DFT results

Cu2Ir13O30 (Pm) by r2SCAN meta-GGA -> weighted surface energy γ̄ (Wulff shape) 1.08 J/m², largest {hkl} Wulff area fraction 54 %, flatness of the Wulff construction 2.33, elongation of the Wulff shape 1.25, particle sphericity from the Wulff construction 0.77, formation energy of a 5-nanometer particle -0.751 eV atom⁻¹
Sr2ZnTeO6 (I4/m) by r2SCAN meta-GGA -> weighted surface energy γ̄ (Wulff shape) 1.12 J/m², largest {hkl} Wulff area fraction 59 %, flatness of the Wulff construction 1, elongation of the Wulff shape 1, particle sphericity from the Wulff construction 0.94, formation energy of a 5-nanometer particle -2.118 eV atom⁻¹
rhombohedral mercury tin arsenide (HgSn6As18) (R-3m, #166) by r2SCAN+rVV10 (remark: with most of the surface rearranged) -> weighted surface energy γ̄ (Wulff shape) 0.40 J/m², largest {hkl} Wulff area fraction 47 %, flatness of the Wulff construction 2.48, elongation of the Wulff shape 1, particle sphericity from the Wulff construction 0.80, formation energy of a 5-nanometer particle 0.084 eV atom⁻¹
Ca2Cu3Zn2 (Cmcm) by r2SCAN+rVV10 -> weighted surface energy γ̄ (Wulff shape) 1.09 J/m², largest {hkl} Wulff area fraction 36 %, flatness of the Wulff construction 1.013, elongation of the Wulff shape 1.03, particle sphericity from the Wulff construction 0.96, formation energy of a 5-nanometer particle 0.014 eV atom⁻¹
cubic cesium indium chromium fluoride (Cs2InCrF6) (Fm-3m, #225) by r2SCAN meta-GGA -> weighted surface energy γ̄ (Wulff shape) 0.19 J/m², largest {hkl} Wulff area fraction 99 %, flatness of the Wulff construction 1, elongation of the Wulff shape 1, formation energy of a 5-nanometer particle -2.847 eV atom⁻¹
monoclinic Al2GaSc3ZnO10 (P2/m, #10) by r2SCAN meta-GGA -> weighted surface energy γ̄ (Wulff shape) 0.70 J/m², largest {hkl} Wulff area fraction 64 %, flatness of the Wulff construction 3.28, elongation of the Wulff shape 1.04, particle sphericity from the Wulff construction 0.70, formation energy of a 5-nanometer particle -3.080 eV atom⁻¹